Computed values

Ca2 Na3 O6 Zr1 (space group No. 12) | r2SCAN | E$_{hull}$: 71 meV/atom | cohesive energy (E$_{coh}$): 5.12 eV/atom | total density of states (TDOS) at E$_{F}$: 0.54 per eV per atom | unrenormalised electronic heat capacity coefficient: 15.4 mJ/(mol K²) | ρ: 3.52 g/cc
La1 Mg9 Y2 (space group No. 166) | r2SCAN | E$_{hull}$: 17 meV/atom | cohesive energy (E$_{coh}$): 2.40 eV/atom | total density of states (TDOS) at E$_{F}$: 0.80 per eV per atom | unrenormalised electronic heat capacity coefficient: 22.6 mJ/(mol K²) | ρ: 2.83 g/cc
Cu3 Ge4 La2 Mg1 (space group No. 115) | r2SCAN | E$_{hull}$: 32 meV/atom | cohesive energy (E$_{coh}$): 4.26 eV/atom | total density of states (TDOS) at E$_{F}$: 0.30 per eV per atom | unrenormalised electronic heat capacity coefficient: 7.0 mJ/(mol K²) | ρ: 6.82 g/cc
Ba3 In2 Sn4 Zn2 (space group No. 164) | r2SCAN | E$_{hull}$: 53 meV/atom | cohesive energy (E$_{coh}$): 2.99 eV/atom | total density of states (TDOS) at E$_{F}$: 0.10 per eV per atom | unrenormalised electronic heat capacity coefficient: 2.5 mJ/(mol K²) | ρ: 5.79 g/cc | DFT+SOC formation energy: -0.545 eV/atom
Ca1 Ga1 Ge1 Rh3 (space group No. 187) | r2SCAN | E$_{hull}$: 4 meV/atom | cohesive energy (E$_{coh}$): 4.92 eV/atom | total density of states (TDOS) at E$_{F}$: 0.46 per eV per atom | unrenormalised electronic heat capacity coefficient: 6.48 mJ/(mol K²) | ρ: 7.95 g/cc
Ag1 Au1 Pt1 Zn1 (space group No. 99) | r2SCAN | E$_{hull}$: 81 meV/atom | cohesive energy (E$_{coh}$): 3.64 eV/atom | total density of states (TDOS) at E$_{F}$: 0.25 per eV per atom | unrenormalised electronic heat capacity coefficient: 2.40 mJ/(mol K²) | ρ: 14.85 g/cc | DFT+SOC formation energy: -0.260 eV/atom
N1 O2 Ti6 (space group No. 162) | r2SCAN | E$_{hull}$: 23 meV/atom | cohesive energy (E$_{coh}$): 6.07 eV/atom | total density of states (TDOS) at E$_{F}$: 0.67 per eV per atom | unrenormalised electronic heat capacity coefficient: 14.31 mJ/(mol K²) | ρ: 5.08 g/cc
Zr2Pt2Al (space group P4/mbm) | r2SCAN | E$_{hull}$: 125 meV/atom | cohesive energy (E$_{coh}$): 6.31 eV/atom | total density of states (TDOS) at E$_{F}$: 0.54 per eV per atom | unrenormalised electronic heat capacity coefficient: 6.30 mJ/(mol K²) | ρ: 10.61 g/cc | DFT+SOC formation energy: -1.034 eV/atom